dirhodium phosphide (Rh$_2$P) (Fm$\bar{3}$m), (110)-oriented surface
functional: DFT-r2SCAN
surface formation energy: 1.85 J m⁻²

Al$_3$Sc$_2$Zn (Fmmm), (111)-oriented surface
functional: DFT-r2SCAN
surface formation energy: 1.32 J m⁻²

potassium metaborate (KBO$_2$) (R$\bar{3}$c), (01$\bar{1}$2)-oriented surface
functional: r²SCAN+rVV10
surface formation energy: 0.42 J m⁻²

KNaSnS3 (Pnma), (101) surface
functional: DFT-r2SCAN
surface formation energy: 0.32 J m⁻²